| Crystal | Space group | Case | Theory | Result |
|---|---|---|---|---|
| YHfNO2 | I212121 | on the lattice of ScHfNO2 | HSE06 | nearest-neighbor distance averaged over all atoms 2.075 Å; avg. NN distance at the Y site (5 neighbors) 2.270 Å |
| ilmenite-type LiNbO3 | R-3 | (0001) surface, ending in Li over 3 O | r2SCAN | surface energy γ 0.33 J m-2 |